r2SCAN + SOC run on Sr2YTaO6 (I4/m), holes finished: 300 K Seebeck coefficient when doped to 1e+18 carriers per cubic centimeter = 826 μV/K, 300 K Seebeck coefficient when doped to 1e+19 carriers per cubic centimeter = 628 μV/K, 300 K Seebeck coefficient when doped to 1e+20 carriers per cubic centimeter = 429 μV/K, 300 K Seebeck coefficient when doped to 1e+21 carriers per cubic centimeter = 230 μV/K
r2SCAN run on barium gallium tin antimonide (BaGaSnSb3) (P2_1/m, No. 11), (010) surface plane, t_film = 4.5 Å finished: surface ionization potential (IP) = 3.87 eV
HSE06 run on beryllium zinc tin arsenide (BeZnSn2As4) (I-4, No. 82), C atom occupying an As lattice site (CAs) finished: transition level ε(-/0) measured from the VBM = 0.03 eV, transition level ε(-/0) measured down from the CBM = 1.12 eV
r2SCAN run on LaAu3Al2 (Cmcm) (remark: metallic, and in good metals electrons carry most of the heat) finished: bulk-to-shear modulus ratio = 3.02, longitudinal elastic wave velocity (vl) = 3.61 km/s, transverse sound velocity = 1.73 km/s, mean sound velocity vm = 1.95 km/s, Debye temperature (ΘD) = 212 K, glass limit of κ_lat = 0.53 W/(m K)
HSE06 run on amorphous Ta28.57O71.43 (at.%), holes trapped by the film itself, site average (remark: this method missed its lab check; a learned potential made the glass) finished: E_vert(+1→0) referenced to the valence band maximum = 2.81 eV, vertical (Franck–Condon) +1 → 0 transition level below the CBM = 2.08 eV
r2SCAN+rVV10 run on gadolinium aluminum chloride (GdAlCl6) (C2, No. 5) finished: net magnetization = 0.88 Bohr magnetons per atom
r2SCAN run on YAu2Zn9 (I41/amd) finished: mass density = 9.27 g/cc, formation energy ΔEcp relative to the most competing phases = -2 meV per atom, cohesive energy Ec = 2.33 eV per atom, total DOS at the Fermi energy = 0.23 per eV per atom
r2SCAN run on monoclinic ZrO2, Ge-O pair (Ge_Zr–O_i) finished: metastable transition level ε(-/0) measured from the VBM = 2.17 eV, metastable transition level ε(2-/-) measured from the VBM = 1.18 eV, metastable transition level ε(3-/2-) measured from the VBM = 3.77 eV, metastable transition level ε(4-/3-) measured from the VBM = 2.83 eV
r2SCAN+U run on gadolinium iron oxide (GdFeO4) (I4_1/amd, No. 141) finished: hole effective mass mh* in the (001) plane = 2.2 mₑ, hole eff. mass (c direction) = 0.60 mₑ
r2SCAN run on lanthanum magnesium palladium oxide (La2MgPdO6) (P2_1/c, No. 14) finished: ⟨V_Bader⟩(La) = 17.6 Å³, ⟨V_Bader⟩(Mg) = 4.4 Å³, ⟨V_Bader⟩(Pd) = 10.4 Å³, ⟨V_Bader⟩(O) = 12.3 Å³
r2SCAN run on Ca-Rh-Zn-Sn compound Ca2Rh2ZnSn3 (Cm, No. 8) finished: Vzz at the Zn nucleus = 4.99 ×10²¹ V/m², asymmetry parameter of the electric field gradient at Zn = 0.10, Zn quadrupolar coupling constant CQ (absolute value) = 14.7 MHz, highest ν_NQR(Zn) = 4.41 MHz
r2SCAN run on CuAu-ordered CuInS2 (P-4m2, No. 115) finished: electron Fröhlich coupling constant = 0.167, e⁻ polaron binding energy = 5.6 meV, polaron-renormalized electron effective mass = 0.085 mₑ, hole Fröhlich coupling constant = 0.510, binding energy of the hole polaron = 17 meV, average ħω_LO = 33 meV
r2SCAN run on lanthanum tantalum nitride (LaTaN3) (P1, No. 1) finished: E_hull = 71 meV per atom, cohesive energy Ec = 6.61 eV per atom, mass density = 8.83 g/cc, heat of formation with spin-orbit effects included = -1.359 eV per atom
PBEsol run on HfCuNi (I4mm) finished: lowest optical phonon frequency at Γ (imaginary shown as negative) = 169.2 1/cm, ab-plane electron-phonon resistivity at 300 K = 15.54 μΩ·cm, ρc (phonon-limited, 300 K) = 17.88 μΩ·cm, electron-phonon coupling strength λ = 0.272, electron mean free path λ (300 K) = 9.911 nm
r2SCAN+rVV10 run on Sr2BiSb2 (Immm) finished: ⟨V_Bader⟩(Sr) = 21.0 Å³, ⟨V_Bader⟩(Bi) = 38.9 Å³, ⟨V_Bader⟩(Sb) = 42.5 Å³
r2SCAN run on Eu4 F1 Na5 O16 Si4 (I-4, No. 82), at a temperature of 300 K finished: 90% thermal conductivity accumulation frequency at 100 nm grain size = 289 1/cm
r2SCAN run on Hf-Cr-Al compound HfCr4Al (F-43m, No. 216) finished: Vzz at the Hf nucleus = 3.45 ×10²¹ V/m², asymmetry parameter of the electric field gradient at Hf = 0.69, Hf quadrupolar coupling constant CQ (absolute value) = 281 MHz, highest ν_NQR(Hf) = 57.2 MHz, Vzz at the Cr nucleus = -3.29 ×10²¹ V/m², asymmetry parameter of the electric field gradient at Cr = 0.74
r2SCAN run on Zr3MnNi8 (R3m) finished: μ0M = 0.37 T, electron spin polarisation at εF = 5 %
r2SCAN run on Sr-Ag-Sn compound Sr3Ag2Sn3 (Cmcm, No. 63) finished: average Bader charge of Sr = 1.36 e, average Bader charge of Ag = -0.69 e, average Bader charge of Sn = -0.90 e
TM run on Ba3Mg3In2Ga (P-62m), +3% biaxial strain in the (11-20) plane finished: N(E) within ~0.2 eV of EF = 0.945 states/eV per atom
r2SCAN run on Hf-Au-Ga compound HfAu4Ga (Cmmm, No. 65) finished: reflectance trough wavelength = 660 nm, reflectivity at the bottom of the spectral dip = 49 %
r2SCAN run on Mn-Al compound MnAl4 (Cm, No. 8) finished: maximum sphere-projected spin moment = 2.25 μ_B
LDA run on copper silver gallium oxide (CuAgGa2O4) (P2/m, No. 10) finished: enthalpy of mixing ΔH_mix from the R-3m end members CuGaO2 and AgGaO2 = 15.02 meV per atom
r2SCAN+rVV10 run on In2 Se4 Si1 (I222, No. 23) finished: G-modulus = 14 GPa, Young's modulus of elasticity = 34 GPa